Computed values

Mn4CuZnN2 (Amm2) was studied in DFT-r2SCAN, where its product of resistivity and electron mean free path along the least favourable axis equals 85.8 ×10⁻¹⁶ Ω m².

Y2MnGaC (P4/mmm) was studied in DFT-r2SCAN, where its product of resistivity and electron mean free path along the least favourable axis equals 25.7 ×10⁻¹⁶ Ω m².

Within DFT-r2SCAN, Ca4In3Ge4 (C2/m) is found to have a product of resistivity and electron mean free path along the least favourable axis of 50.7 ×10⁻¹⁶ Ω m².

Within r2SCAN+rVV10, Hf4Bi3S (Pmmn) is found to have a product of resistivity and electron mean free path along the least favourable axis of 50.8 ×10⁻¹⁶ Ω m².